* orthorhombic NiSO4 (Cmcm, No. 63): r2SCAN+U second-order elastic constant C44 60.6 GPa, second-order elastic constant C55 70.9 GPa, second-order elastic constant C66 53.6 GPa
* Sr4PbPt4O11 (P-1): r2SCAN second-order elastic constant C11 211 GPa, second-order elastic constant C12 61.5 GPa, second-order elastic constant C13 62.0 GPa, second-order elastic constant C22 156 GPa, second-order elastic constant C23 56.1 GPa, second-order elastic constant C33 151 GPa
* FeOF (Pmc21): r2SCAN+U second-order elastic constant C11 299 GPa, second-order elastic constant C12 118 GPa, second-order elastic constant C13 111 GPa, second-order elastic constant C22 280 GPa, second-order elastic constant C23 39.7 GPa, second-order elastic constant C33 255 GPa
* hexagonal SrZnOSe (P63mc, No. 186): r2SCAN second-order elastic constant C11 113 GPa, second-order elastic constant C12 51.0 GPa, second-order elastic constant C13 38.8 GPa, second-order elastic constant C33 87.0 GPa, second-order elastic constant C44 30.9 GPa
* Ba3Ag2In4 (C2/m): r2SCAN second-order elastic constant C11 54.7 GPa, second-order elastic constant C12 26.1 GPa, second-order elastic constant C13 13.2 GPa, second-order elastic constant C22 63.7 GPa, second-order elastic constant C23 23.9 GPa, second-order elastic constant C33 59.6 GPa
* Mg3TeO6 (R3): r2SCAN second-order elastic constant C15 0.2 GPa
* monoclinic Sr2BiCrO6 (C2/m, No. 12): r2SCAN+U second-order elastic constant C46 0.9 GPa
* monoclinic IrSi (P21/c, No. 14): r2SCAN second-order elastic constant C46 42.1 GPa
* triclinic Ni(UO2)2(PO4)2·12H2O (P-1, No. 2): r2SCAN+U+rVV10 second-order elastic constant C44 10.6 GPa, second-order elastic constant C55 10.9 GPa, second-order elastic constant C66 13.1 GPa, second-order elastic constant C14 1.5 GPa, second-order elastic constant C15 -1.0 GPa, second-order elastic constant C16 -4.4 GPa
* monoclinic V4Ga3Al2 (C2/m, No. 12): r2SCAN second-order elastic constant C11 206 GPa, second-order elastic constant C12 117 GPa, second-order elastic constant C13 53.6 GPa, second-order elastic constant C22 168 GPa, second-order elastic constant C23 73.5 GPa, second-order elastic constant C33 175 GPa
* monoclinic Ti3VMo (P21/m, No. 11): r2SCAN second-order elastic constant C11 195 GPa, second-order elastic constant C12 87.4 GPa, second-order elastic constant C13 84.8 GPa, second-order elastic constant C22 210 GPa, second-order elastic constant C23 104 GPa, second-order elastic constant C33 196 GPa
* trigonal Ta4W5 (P-3m1, No. 164): r2SCAN second-order elastic constant C11 370 GPa, second-order elastic constant C12 219 GPa, second-order elastic constant C13 198 GPa, second-order elastic constant C33 408 GPa, second-order elastic constant C44 103 GPa, second-order elastic constant C14 17.0 GPa
* Ta4VMo3 (Pmmm): r2SCAN second-order elastic constant C11 350 GPa, second-order elastic constant C12 148 GPa, second-order elastic constant C13 143 GPa, second-order elastic constant C22 308 GPa, second-order elastic constant C23 179 GPa, second-order elastic constant C33 312 GPa
* OsGa3 (P42/mnm): r2SCAN second-order elastic constant C11 240 GPa, second-order elastic constant C12 97.2 GPa, second-order elastic constant C13 95.0 GPa, second-order elastic constant C33 182 GPa, second-order elastic constant C44 90.5 GPa, second-order elastic constant C66 95.6 GPa
* monoclinic Y6C2N (C2/m, No. 12): r2SCAN+rVV10 second-order elastic constant C11 88.6 GPa, second-order elastic constant C12 43.2 GPa, second-order elastic constant C13 69.4 GPa, second-order elastic constant C22 164 GPa, second-order elastic constant C23 30.6 GPa, second-order elastic constant C33 111 GPa
* C16H20CuN14 (P-1): r2SCAN+rVV10 second-order elastic constant C44 4.8 GPa, second-order elastic constant C55 6.0 GPa, second-order elastic constant C66 8.9 GPa, second-order elastic constant C14 -2.2 GPa, second-order elastic constant C15 -2.9 GPa, second-order elastic constant C16 6.8 GPa